PrPdPb [P-62m] / r2SCAN / average volume per atom: 24.4 Å³/atom
SrRuSbO6 [No. 149] / r2SCAN / average volume per atom: 14.2 Å³/atom
Be2SnGeP4 [No. 82], v_Ge / r²SCAN with HSE06 band edges (remark: further charges may be stable) / (+1/0) charge transition level above the VBM: 0.25 eV / (+1/0) charge transition level below the CBM: 1.38 eV
MnRuRhSi [No. 216] / r2SCAN / absorptive part of the interband relative permittivity at 3 eV: 18 / absorptive part of the interband relative permittivity at 5 eV: 9.7
Pnnm CaCl2(010) on Pbca ZnSb(010) / r²SCAN+rVV10 with HSE06 band edges / valence-band edge of CaCl2 above that of ZnSb: -3.83 eV
ZnAs2 [No. 96] / r2SCAN / smallest arsenic–arsenic separation d_min: 2.40 Å / minimum zinc–arsenic bond distance d_min: 2.45 Å
CaSnCl4 [C2/m] / HSE06+D3 / net spin moment: 0.00 μB/atom
Sr2CaTi3O9 [No. 6], v_Ti, 2c site at fractional coordinates (0.5, 0.25, 0.01), growth optimized for forming this defect / r²SCAN with HSE06 band edges (remark: further charges may be stable) / formation energy at the VBM for charge state +2: 3.26 eV / formation energy at the VBM for charge state +1: 4.37 eV / formation energy at the VBM for charge state 0: 5.39 eV / formation energy at the VBM for charge state -1: 6.96 eV / formation energy at the VBM for charge state -2: 8.58 eV / formation energy at the VBM for charge state -4: 10.84 eV